Formula, Symmetry, Case, Method, Mean screening shift of the Co 2p3/2 core level [eV]
YCoGe₂, Cmcm, element: Co, r²SCAN, -0.11